First-principles data

PBE run on orthorhombic Ba4Ni5P5 [Cmcm] finished: volume of the conventional unit cell (Z = 4) = 1126 Å³
HSE06+D3 run on C10H10F6ClN2P [C2/m] finished: unit cell volume = 700.1 Å³, number of formula units Z = 2
WC run on orthorhombic SnPb3S3Se [Pmmm] finished: cell volume (Z = 1) = 210.9 Å³
r2SCAN run on tetragonal Li2EuSiO4 [I-42m] finished: cell volume V = 176.8 Å³, number of formula units Z = 2, volume per atom = 11.05 Å³
PET-OMAD-S (machine-learned potential) run on tetragonal zinc cyanamide (ZnCN2) [I-42d] finished: cell volume = 415.3 Å³, number of atoms in the cell = 32
r2SCAN run on tetragonal Na4Au2O [I4/mmm] finished: unit-cell volume = 299.0 Å³, number of atoms in the cell = 14, volume per atom = 21.36 Å³
PBE run on cubic RuCoCuAl [F-43m] finished: volume of the conventional unit cell (16 atoms) = 202.1 Å³
r²SCAN+rVV10 run on monoclinic KCuTe2 [P2_1/c] finished: cell volume = 513.6 Å³, number of atoms in the cell = 16
mBEEF run on triclinic GePb2Si2C4Sn [P1] finished: volume of the conventional unit cell = 160.8 Å³, number of atoms in the cell = 10
LDA run on nickel (Ni) finished: cell volume (4 atoms) = 40.11 Å³
CHGNet 0.3.0 (machine-learned potential) run on tetragonal NiCu2 [I4/mmm] finished: cell volume V (6 atoms) = 68.40 Å³
PBEsol run on tetragonal TiRhAg2Al8 [P422] finished: cell volume V = 202.6 Å³, number of formula units Z = 1, volume per atom = 16.88 Å³
SevenNet-0 (machine-learned potential) run on tetragonal ScZrP2 [P4/mmm] finished: cell volume V (Z = 1) = 74.52 Å³
HSEsol run on SnTeO4F2 [P-421m] finished: unit cell volume (Z = 2) = 212.2 Å³
GFN1-xTB (tight binding) run on orthorhombic NbWS4 [Amm2] (remark: doubtful: it relaxed to a cell whose proportions differ from the given one's by over 8%) finished: volume of the conventional unit cell = 197.5 Å³, number of atoms in the cell = 12
PET-OMat-S (machine-learned potential) run on Sc4NiPt2Au [R-3m] finished: unit-cell volume (hexagonal axes, 24 atoms) = 431.5 Å³
r²SCAN+rVV10 run on orthorhombic HgC4N2H4Br2 [Imma] finished: unit cell volume = 729.6 Å³, number of atoms in the cell = 52, volume per atom = 14.03 Å³
PBEsol run on orthorhombic InB3AsSb3 [Amm2] finished: volume of the conventional unit cell (Z = 2) = 327.9 Å³, volume per atom = 20.49 Å³
r2SCAN run on orthorhombic Ti2Pd3NiGe3 [Amm2] finished: unit-cell volume (18 atoms) = 272.5 Å³, volume per atom = 15.14 Å³
r2SCAN run on triclinic Rb7NaBe2O6 [P-1] finished: volume of the unit cell (32 atoms) = 613.4 Å³, volume per atom = 19.17 Å³
r²SCANh run on orthorhombic LuFeO3 finished: cell volume (Z = 4) = 217.2 Å³
r2SCAN run on Lu4Sc2IrO12 [P1] finished: unit cell volume (Z = 1) = 233.2 Å³
r²SCAN+D4 run on triclinic (SCl3)(BF4) [P-1] finished: cell volume V (18 atoms) = 321.3 Å³, volume per atom = 17.85 Å³
PBEsol run on Li5Ge3Sb [Amm2] finished: unit cell volume = 308.3 Å³, number of formula units Z = 2